Simulation summary

Rh2Al3 (I4/mmm) by DFT-r2SCAN → shortest Rh–Al distance 2.54 Å
Ag₆TaVSe₈ (P-4m2, no. 115) by r2SCAN+rVV10 → shortest V–Se distance 2.39 Å, shortest Ta–Se distance 2.48 Å, shortest Ag–Se distance 2.57 Å
Ba2AlSnTe5 (Cmc21) by r2SCAN+rVV10 → shortest Al–Te distance 2.58 Å, shortest Sn–Te distance 2.87 Å, shortest Ba–Te distance 3.45 Å
Ca2PbBr6 (C2/m) by r2SCAN+rVV10 → shortest Ca–Br distance 2.89 Å, shortest Pb–Br distance 3.02 Å
RaYCuFeO₅ (P4mm, no. 99) by r2SCAN+U → shortest Fe–O distance 1.85 Å, shortest Cu–O distance 1.95 Å, shortest Y–O distance 2.38 Å, shortest Ra–O distance 2.78 Å
Rb₃NbBr₈ (P6₃mc, no. 186) by r2SCAN+rVV10 → shortest Nb–Br distance 2.51 Å, shortest Rb–Br distance 3.21 Å
Sc8SnS4 (I4/m) by DFT-r2SCAN → shortest Sc–S distance 2.50 Å, shortest Sc–Sn distance 3.14 Å
Ca₂Ir₂Al₃ (C2/m, no. 12) by DFT-r2SCAN → shortest Ir–Al distance 2.51 Å, shortest Ca–Ir distance 2.97 Å
V₄O₅F₇ (P2₁, no. 4) by r2SCAN+U → shortest V–O distance 1.62 Å, shortest V–F distance 1.85 Å
Ag2AuSiS4 (I-42m) by DFT-r2SCAN → shortest Si–S distance 2.13 Å, shortest Au–S distance 2.50 Å, shortest Ag–S distance 2.53 Å
PbTi(PO₄)₂ (C2/c, no. 15) by DFT-r2SCAN → shortest P–O distance 1.52 Å, shortest Ti–O distance 1.88 Å, shortest Pb–O distance 2.55 Å
BaAg2CuV2O8 (P-1) by r2SCAN+U → shortest V–O distance 1.68 Å, shortest Cu–O distance 1.94 Å, shortest Ag–O distance 2.31 Å, shortest Ba–O distance 2.70 Å
Sc₂FePdC (P4/mmm, no. 123) by DFT-r2SCAN → shortest Fe–C distance 1.83 Å, shortest Sc–C distance 2.28 Å, shortest Sc–Pd distance 2.92 Å
Mg₂Ag₃ (Fdd2, no. 43) by DFT-r2SCAN → shortest Mg–Ag distance 2.78 Å
PdGa₃ (Cmcm, no. 63) by DFT-r2SCAN → shortest Ga–Ga bond length 2.51 Å, shortest Pd–Ga distance 2.52 Å
Y4SiPS2 (P2/m) by DFT-r2SCAN → shortest Y–P distance 2.80 Å, shortest Y–Si distance 2.80 Å, shortest Y–S distance 2.86 Å
cesium hydrosulfide (I4/m, no. 87) by r2SCAN+rVV10 → shortest H–S distance 1.36 Å, shortest Cs–S distance 3.62 Å
Ba₂AgZn₄Al₃ (P-4m2, no. 115) by DFT-r2SCAN → shortest Zn–Al distance 2.66 Å, shortest Ag–Zn distance 2.67 Å, shortest Ba–Al distance 3.52 Å
Y₆IrSe₃S₂ (C2/m, no. 12) by DFT-r2SCAN → shortest Y–Ir distance 2.72 Å, shortest Y–S distance 2.75 Å, shortest Y–Se distance 2.89 Å
BaInCrF6 (P3m1) by r2SCAN+U → shortest Cr–F distance 1.91 Å, shortest In–F distance 2.73 Å, shortest Ba–F distance 2.76 Å
Ra₄CoRe₂O₁₂ (R-3m, no. 166) by r2SCAN+U → shortest Re–O distance 1.83 Å, shortest Co–O distance 2.18 Å, shortest Ra–O distance 2.87 Å
Ag₂PdF₆ (P-31m, no. 162) by DFT-r2SCAN → shortest Pd–F distance 1.95 Å, shortest Ag–F distance 2.36 Å
TaVMn₂Fe₂Ge₂ (P-4m2, no. 115) by DFT-r2SCAN → shortest Mn–Ge distance 2.64 Å, shortest V–Mn distance 2.64 Å, shortest V–Fe distance 2.65 Å, shortest Ta–Ge distance 2.67 Å
LaNi₂AsP (P4/nmm, no. 129) by DFT-r2SCAN → shortest Ni–P distance 2.33 Å, shortest Ni–As distance 2.39 Å, shortest La–Ni distance 3.06 Å